Computed values

According to r2SCAN+U, FeBiLaCaO₆ [Pc, No. 7] has an elastic constant (C46) of 6.2 GPa.
According to r2SCAN meta-GGA, Sr3Ir2Sn4 [C2/m] has an elastic constant (C11) of 71.6 GPa, an elastic constant (C12) of 51.3 GPa, an elastic constant (C13) of 26.7 GPa, an elastic constant (C22) of 112 GPa, an elastic constant (C23) of 27.1 GPa and an elastic constant (C33) of 120 GPa.
According to r2SCAN meta-GGA, V₂TiSrO₈ [C2/m, No. 12] has an elastic constant (C44) of 48.2 GPa, an elastic constant (C55) of 31.2 GPa, an elastic constant (C66) of 36.7 GPa, an elastic constant (C15) of -23.1 GPa, an elastic constant (C25) of -11.5 GPa and an elastic constant (C35) of -3.2 GPa.
According to r2SCAN meta-GGA, MgFePd6 [P4/mmm] has an elastic constant (C11) of 197 GPa, an elastic constant (C12) of 143 GPa, an elastic constant (C13) of 142 GPa, an elastic constant (C33) of 198 GPa, an elastic constant (C44) of 81.7 GPa and an elastic constant (C66) of 79.6 GPa.
At the r2SCAN+rVV10 level, InGeF₅ [C2/m, No. 12] shows an elastic constant (C46) of -2.0 GPa.
According to r2SCAN meta-GGA, NaS₂ [I4̄2d, No. 122] has an elastic constant (C11) of 37.4 GPa, an elastic constant (C12) of 17.0 GPa, an elastic constant (C13) of 15.7 GPa, an elastic constant (C33) of 33.5 GPa, an elastic constant (C44) of 9.1 GPa and an elastic constant (C66) of 10.2 GPa.
At the r2SCAN+rVV10 level, C₈H₁₇BrN₂ [P2₁, No. 4] shows an elastic constant (C11) of 20.6 GPa, an elastic constant (C12) of 10.5 GPa, an elastic constant (C13) of 9.8 GPa, an elastic constant (C22) of 20.1 GPa, an elastic constant (C23) of 11.7 GPa and an elastic constant (C33) of 15.0 GPa.
At the r2SCAN meta-GGA level, EuHCl [P4/nmm] shows an elastic constant (C11) of 85.3 GPa, an elastic constant (C12) of 25.6 GPa, an elastic constant (C13) of 31.5 GPa, an elastic constant (C33) of 63.5 GPa, an elastic constant (C44) of 31.6 GPa and an elastic constant (C66) of 35.0 GPa.
According to r2SCAN meta-GGA, LaCa₅N₄ [C2/m, No. 12] has an elastic constant (C11) of 121 GPa, an elastic constant (C12) of 34.5 GPa, an elastic constant (C13) of 28.3 GPa, an elastic constant (C22) of 140 GPa, an elastic constant (C23) of 26.5 GPa and an elastic constant (C33) of 106 GPa.
At the r2SCAN+U level, BaCoS₂O₈ [P1̄, No. 2] shows an elastic constant (C11) of 81.9 GPa, an elastic constant (C12) of 41.1 GPa, an elastic constant (C13) of 31.4 GPa, an elastic constant (C22) of 120 GPa, an elastic constant (C23) of 52.0 GPa and an elastic constant (C33) of 105 GPa.
At the r2SCAN meta-GGA level, Al₆Cu₂Pt [Immm, No. 71] shows an elastic constant (C44) of 63.6 GPa, an elastic constant (C55) of 47.7 GPa and an elastic constant (C66) of 61.9 GPa.
According to r2SCAN meta-GGA, Bi3ZrNbO9 [P21] has an elastic constant (C46) of -1.8 GPa.